First-principles data

We ran r2SCAN+rVV10 on NaBi₂ (Fd-3m) and found that its cell volume V is 814.9 Å³, its number of formula units Z is 8 and its volume per atom is 33.96 Å³. When SrPt₂S₃ (P4₁2₁2) is calculated with r²SCAN, the unit cell volume is 554.6 Å³, the number of formula units Z is 4 and the volume per atom is 23.11 Å³. When Fe₁₉Ge₁₂ (C2) is calculated with r²SCAN, the volume of the unit cell (Z = 2) is 825.2 Å³. When HfNb2WN2 (P4mm) is calculated with GGA-PBEsol, the volume of the unit cell is 78.07 Å³ and the number of formula units Z is 1. We ran r2SCAN+U on Na₂V₃O₇ (P-3) and found that its cell volume V is 974.2 Å³ and its number of atoms in the cell is 72. We ran rev-vdW-DF2 on MoReS₄ (P-6m2) and found that its conventional cell volume is 106.0 Å³ and its number of atoms in the cell is 6. We ran Stillinger-Weber (force field) on Cd₂HgTe₃ (Imm2) and found that its volume of the unit cell is 406.6 Å³ and its number of atoms in the cell is 12. We ran r²SCAN on Mg₁₅Te₄Se₁₁ (P-3m1) and found that its volume of the unit cell is 659.7 Å³ and its number of formula units Z is 1. We ran r²SCAN on K₇Cu₅Au₂₄ (Immm) and found that its unit-cell volume (72 atoms) is 1510 Å³ and its volume per atom is 20.97 Å³. We ran PET-OMat-S (machine-learned potential) on Zn₃SnO (Pm-3m) and found that its unit-cell volume (Z = 1) is 81.78 Å³. We ran r²SCAN on Hf₂TiSnC₄ (P3m1) and found that its unit cell volume is 121.0 Å³, its number of formula units Z is 1 and its volume per atom is 15.12 Å³. When SrMg₂N₂ (P6₃/mmc) is calculated with r2SCAN+rVV10, the unit cell volume is 141.8 Å³ and the number of atoms in the cell is 10. We ran GGA-PBEsol on PtCoPb₂O₆ (R-3) (remark: doubtful) and found that its volume of the conventional unit cell (hexagonal axes, 30 atoms) is 349.4 Å³ and its volume per atom is 11.65 Å³. We ran GGA-PBE on zinc-blende vanadium nitride (remark: not the ground state) and found that its unit-cell volume (Z = 4) is 87.96 Å³. We ran GGA-PBEsol on BiAlPAs (Cm) and found that its volume of the conventional unit cell (16 atoms) is 428.2 Å³ and its volume per atom is 26.76 Å³. We ran r2SCAN+rVV10 on Ag₅Hg (Cmmm) and found that its volume of the unit cell is 210.7 Å³, its number of atoms in the cell is 12 and its volume per atom is 17.56 Å³. We ran GGA-PBEsol on Si₅Se₅S (Cm) and found that its unit-cell volume is 432.0 Å³ and its number of formula units Z is 2. When C₁₄H₁₀MnN₆O₄ (Cc) is calculated with r2SCAN+rVV10, the unit cell volume (Z = 4) is 1582 Å³. We ran r²SCAN on La₂IrI₂ (P-3m1) and found that its volume of the conventional unit cell (Z = 1) is 180.3 Å³. When Sr3CaO4 (Pm-3m) is calculated with HSE03, the unit cell volume is 131.7 Å³ and the number of atoms in the cell is 8. When Mn₄Fe₂Ga₃ (P-3m1) is calculated with r²SCAN, the volume of the conventional unit cell is 122.3 Å³ and the number of atoms in the cell is 9. When ordered MgSe₀.₄Te₀.₆ (I-4m2) is calculated with LAK, the volume of the unit cell (20 atoms) is 624.0 Å³. We ran DFT-LDA on HgSnS (Pmn2₁) (remark: doubtful: it relaxed to a cell whose proportions differ from the given one's by over 8%) and found that its conventional cell volume (6 atoms) is 149.9 Å³. When SrCa7Sb8S16F8 (P1) is calculated with r2SCAN+rVV10, the unit-cell volume is 847.6 Å³ and the number of formula units Z is 1.